Simulation summary

r²SCAN+rVV10 run on Rh(111) bonded to TiO2(101) (rutile structure) (remark: this method failed a lab check: a work of adhesion's change between two substrates) finished: work of separation = 1.52 J m-2, work of adhesion (lesser of the work of separation and twice the metal surface energy) = 1.52 J m-2, Young's contact angle = 116 deg
r²SCAN run on CaAu10Ga2 (Fmmm) finished: average Bader volume of Ca = 13.9 Å3, average Bader volume of Au = 20.8 Å3, average Bader volume of Ga = 11.7 Å3
r²SCAN+rVV10 run on C6H18Cl2N2O2 (P-1) finished: formation energy relative to the convex hull = 132 meV atom⁻¹, cohesive energy = 3.97 eV per atom, D_calc = 1.43 g/cm^3
derived from HSE06, and from the study of doping limits (r²SCAN, against HSE06's band edges) run on Al35Si2P35 (P3m1) finished: separation of the n-type and p-type Fermi-level pinning energies = 0.68 eV
r²SCAN+rVV10 run on Sc5Zr3N8 (R-3m) finished: G = 179 GPa, tensile modulus = 428 GPa
HSE run on La6AsP2Sb3 (C2/m) finished: average DOS within approximately ±0.4 eV of the Fermi level = 0.100 states/eV per atom, alloy formation enthalpy from the R-3m parent compounds La2AsSb and La2PSb = 1.097 meV atom⁻¹
r²SCAN run on MgFeCo2 (Fm-3m) finished: E_form = 0.09 eV per atom
r²SCAN + spin-orbit coupling run on CaCuScSe3 (P21/m) (remark: The undoped crystal's own electrons and holes change the coefficient by 10 μV/K or more up to 10¹⁸ per cm³ at 600 K and up to 10¹⁹ at 900 K, and the second set's often at heavier doping and lower temperature too. Those values, of which some even have their sign reversed, hang on the gap, and on giving electrons and holes the same relaxation time. r2SCAN usually makes a gap too narrow. HSE06 gives these bands a gap of 1.21 eV) finished: thermopower S at 300 K (undoped, direction of third-highest electrical conductivity) = 333 uV/K, thermopower S at 600 K (undoped, direction of third-highest electrical conductivity) = 273 uV/K, thermopower S at 900 K (undoped, direction of third-highest electrical conductivity) = 288 uV/K